Calculated properties

compound, symmetry, system, theory, result
Hg2Pd5Ti, I4/mmm, -, "Eliashberg theory (on r2SCAN's linear response, with PBEsol's spin-orbit correction)", "Sommerfeld coefficient γ in r2SCAN, with any correction for spin-orbit coupling 10.72 mJ/(mol K²); superconducting temperature by anisotropic Eliashberg theory in r2SCAN, with any correction for spin-orbit coupling 0.0 K; electron-phonon coupling λ in r2SCAN, with any correction for spin-orbit coupling 0.32; superconducting temperature by isotropic Eliashberg theory in r2SCAN, with any correction for spin-orbit coupling 0.0 K; product of λ and the phonons' mean square energy 59 meV²; logarithmic mean energy of the phonons that couple in r2SCAN, with any correction for spin-orbit coupling 10.4 meV"
HfScN2, R-3m, -, "Eliashberg theory (on r2SCAN's linear response, with PBEsol's spin-orbit correction)", "Sommerfeld coefficient γ in r2SCAN, with any correction for spin-orbit coupling 2.95 mJ/(mol K²); superconducting temperature by anisotropic Eliashberg theory in r2SCAN, with any correction for spin-orbit coupling 1.5 K; electron-phonon coupling λ 0.442; superconducting temperature by isotropic Eliashberg theory in r2SCAN, with any correction for spin-orbit coupling 1.3 K; London penetration depth without defects in r2SCAN, with any correction for spin-orbit coupling 35 nm; coherence length without defects in r2SCAN, with any correction for spin-orbit coupling 689 nm"
Sc6S5, C2/m, -, r2SCAN with the coupling to phonons, "Sommerfeld coefficient γ in r2SCAN, with any correction for spin-orbit coupling 16.65 mJ/(mol K²)"
Ra2Pd2Au, Cmcm, -, "Eliashberg theory (on r2SCAN's linear response, with PBEsol's spin-orbit correction)", "Sommerfeld coefficient γ in r2SCAN, with any correction for spin-orbit coupling 6.42 mJ/(mol K²); superconducting temperature by anisotropic Eliashberg theory in r2SCAN, with any correction for spin-orbit coupling 0.0 K; electron-phonon coupling λ in r2SCAN, with any correction for spin-orbit coupling 0.26; superconducting temperature by isotropic Eliashberg theory in r2SCAN, with any correction for spin-orbit coupling 0.0 K; product of λ and the phonons' mean square energy 21 meV²; logarithmic mean energy of the phonons that couple in r2SCAN, with any correction for spin-orbit coupling 7.1 meV"
CdAg2Mg, Fm-3m, -, r2SCAN with the coupling to phonons, "Sommerfeld coefficient γ in r2SCAN, with any correction for spin-orbit coupling 3.13 mJ/(mol K²)"
Nb3Zr3C, Fd-3m, spin-orbit: if heavy, r2SCAN with the coupling to phonons, "Sommerfeld coefficient γ in r2SCAN, with any correction for spin-orbit coupling 53.02 mJ/(mol K²)"
Nb5YC6, C2/m, spin-orbit: if heavy, r2SCAN with the coupling to phonons, "Sommerfeld coefficient γ in r2SCAN, with any correction for spin-orbit coupling 16.12 mJ/(mol K²)"
GaCaN, P4/nmm, -, r2SCAN with the coupling to phonons, "Sommerfeld coefficient γ in r2SCAN, with any correction for spin-orbit coupling 1.27 mJ/(mol K²)"
Nb2Hf2C3, C2/m, -, "Eliashberg theory (on r2SCAN's linear response, with PBEsol's spin-orbit correction)", "Sommerfeld coefficient γ in r2SCAN, with any correction for spin-orbit coupling 6.44 mJ/(mol K²); superconducting temperature by anisotropic Eliashberg theory in r2SCAN, with any correction for spin-orbit coupling 0.0 K; electron-phonon coupling λ 0.30; superconducting temperature by isotropic Eliashberg theory in r2SCAN, with any correction for spin-orbit coupling 0.0 K; product of λ and the phonons' mean square energy in r2SCAN, with any correction for spin-orbit coupling 609 meV²; logarithmic mean energy of the phonons that couple in r2SCAN, with any correction for spin-orbit coupling 29.9 meV"
Sc2InS, P63/mmc, -, r2SCAN with the coupling to phonons, "Sommerfeld coefficient γ in r2SCAN, with any correction for spin-orbit coupling 6.59 mJ/(mol K²)"
WThSi2, Pnma, -, "Eliashberg theory (on r2SCAN's linear response, with PBEsol's spin-orbit correction)", "Sommerfeld coefficient γ in r2SCAN, with any correction for spin-orbit coupling 7.23 mJ/(mol K²); superconducting temperature by anisotropic Eliashberg theory in r2SCAN, with any correction for spin-orbit coupling 1.9 K; electron-phonon coupling λ 0.59; superconducting temperature by isotropic Eliashberg theory in r2SCAN, with any correction for spin-orbit coupling 1.8 K; London penetration depth without defects in r2SCAN, with any correction for spin-orbit coupling 100 nm; coherence length without defects in r2SCAN, with any correction for spin-orbit coupling 145 nm"
NiLaSi2, Cmcm, -, r2SCAN with the coupling to phonons, "Sommerfeld coefficient γ in r2SCAN, with any correction for spin-orbit coupling 5.77 mJ/(mol K²)"
Pd4La3, R-3, spin-orbit: if heavy, r2SCAN with the coupling to phonons, "Sommerfeld coefficient γ in r2SCAN, with any correction for spin-orbit coupling 15.05 mJ/(mol K²)"
Tc3N, P-6m2, spin-orbit: if heavy, r2SCAN with the coupling to phonons, "Sommerfeld coefficient γ in r2SCAN, with any correction for spin-orbit coupling 7.02 mJ/(mol K²)"
Nb5GaB2, I4/mcm, -, r2SCAN with the coupling to phonons, "Sommerfeld coefficient γ in r2SCAN, with any correction for spin-orbit coupling 11.58 mJ/(mol K²)"
NbTe3, Cmcm, -, "Eliashberg theory (on r2SCAN's linear response, with PBEsol's spin-orbit correction)", "Sommerfeld coefficient γ in r2SCAN, with any correction for spin-orbit coupling 5.96 mJ/(mol K²); superconducting temperature by anisotropic Eliashberg theory in r2SCAN, with any correction for spin-orbit coupling 0.7 K; electron-phonon coupling λ in r2SCAN, with any correction for spin-orbit coupling 0.48; superconducting temperature by isotropic Eliashberg theory in r2SCAN, with any correction for spin-orbit coupling 0.6 K; London penetration depth without defects in r2SCAN, with any correction for spin-orbit coupling 85 nm; coherence length without defects in r2SCAN, with any correction for spin-orbit coupling 654 nm"